Calculated properties

tungsten iron silicide WFeSi₂ (No. 4)
functional: DFT-r2SCAN
conventional cell volume: 104.4 Å³
number of atoms in the cell: 8

SrPdAg4 (P-6m2)
functional: HISS+SOC
conventional cell volume (Z = 1): 128.5 Å³

aluminum iridium chromium oxide Al₂IrCrO₈ (No. 65)
functional: DFT-PBEsol
conventional cell volume: 227.6 Å³
number of formula units Z: 2

ScGaAl2N4 (P4mm)
functional: DFT-PBEsol
conventional cell volume (8 atoms): 75.11 Å³

intermetallic NbAu (No. 62)
functional: PET-OMat-S (machine-learned potential)
conventional cell volume (Z = 8): 288.3 Å³
volume per atom: 18.02 Å³

Cu2In2Se3S (C2)
functional: DFT-r2SCAN
conventional cell volume: 378.4 Å³
number of formula units Z: 2

intermetallic Ta₇Ru (No. 139)
functional: DFT-r2SCAN
conventional cell volume: 277.3 Å³
number of atoms in the cell: 16
volume per atom: 17.33 Å³

HfTiVN3 (P3m1)
functional: DFT-r2SCAN
conventional cell volume: 59.73 Å³
number of formula units Z: 1
volume per atom: 9.956 Å³

intermetallic SrRh₂Ga₂ (No. 70)
functional: DFT-r2SCAN
conventional cell volume (Z = 8): 814.4 Å³
volume per atom: 20.36 Å³

intermetallic NbRhNi₂ (No. 123)
functional: DFT-r2SCAN
conventional cell volume (Z = 1): 51.63 Å³

6H-carborundum
functional: DFT-r2SCAN
conventional cell volume (Z = 6): 123.9 Å³

half-Heusler LiMgSb (F-43m)
functional: HSEsol
conventional cell volume: 285.7 Å³
number of formula units Z: 4
volume per atom: 23.81 Å³

Cu4S (P-421c)
functional: SevenNet-l3i5 (machine-learned potential)
remark: doubtful
conventional cell volume (Z = 2): 131.3 Å³

intermetallic V₂MnCo₃Ga₂ (No. 224)
functional: DFT-r2SCAN
conventional cell volume (Z = 2): 189.9 Å³
volume per atom: 11.87 Å³

In2GaAlP4 (Cm)
functional: DFT-r2SCAN
conventional cell volume (16 atoms): 368.1 Å³
volume per atom: 23.00 Å³

Fe2Ir2Mn2AlGa (P-4m2)
functional: DFT-HSE06
remark: doubtful
conventional cell volume: 113.6 Å³
number of formula units Z: 1

NaSnCl₃ (sodium trichlorostannate) (No. 6)
functional: DFT-r2SCAN
conventional cell volume (Z = 1): 163.2 Å³

AlPO₄ (aluminum orthophosphate) (No. 82)
functional: MACE-MPA-0 (machine-learned potential)
conventional cell volume: 196.7 Å³
number of atoms in the cell: 12

lithium strontium antimonide LiSrSb (No. 62)
functional: PET-OMAD-S (machine-learned potential)
conventional cell volume: 317.8 Å³
number of atoms in the cell: 12

titanium tin selenide Ti₂Sn₃Se₁₀ (No. 12)
functional: r2SCAN+D3(BJ)
conventional cell volume (30 atoms): 740.5 Å³

calcium copper fluoride Ca₂CuF₈ (No. 12)
functional: SevenNet-l3i5 (machine-learned potential)
conventional cell volume (22 atoms): 298.8 Å³

barium tin oxide Ba₆SnO₈ (No. 225)
functional: DFT-PBEsol
conventional cell volume (Z = 4): 1240 Å³

hafnium zirconium oxide Hf₃ZrO₈ (No. 121)
functional: SevenNet-0 (machine-learned potential)
conventional cell volume: 273.5 Å³
number of atoms in the cell: 24

CdBeSi₂P₄ (No. 40)
functional: DFT-r2SCAN
conventional cell volume (Z = 4): 615.5 Å³
volume per atom: 19.23 Å³

scandium gallium nitride Sc₂GaN₃ (No. 12)
functional: PET-OMAD-S (machine-learned potential)
conventional cell volume: 254.2 Å³
number of atoms in the cell: 24
volume per atom: 10.59 Å³

sodium lithium strontium selenide NaLiSrSe₂ (No. 156)
functional: PET-MAD-S 1.6 (machine-learned potential)
conventional cell volume: 128.3 Å³
number of atoms in the cell: 5
volume per atom: 25.67 Å³

Sb (P63/mmc)
functional: rev-vdW-DF2
conventional cell volume (2 atoms): 54.27 Å³
volume per atom: 27.13 Å³

ZnLaSrSbO₆ (No. 216)
functional: PBEsol+U
conventional cell volume: 505.7 Å³
number of formula units Z: 4
volume per atom: 12.64 Å³

intermetallic CoPd₂Ni₉ (No. 123)
functional: MACE-MPA-0 (machine-learned potential)
conventional cell volume (Z = 1): 141.0 Å³

intermetallic MgIrZn₂ (No. 123)
functional: SevenNet-0 (machine-learned potential)
conventional cell volume: 59.17 Å³
number of formula units Z: 1

intermetallic MgGa₂Sn₂ (No. 127)
functional: DFT-r2SCAN
conventional cell volume: 224.7 Å³
number of atoms in the cell: 10

intermetallic Tl₇Sn₃ (No. 12)
functional: HSEsol
conventional cell volume (20 atoms): 557.9 Å³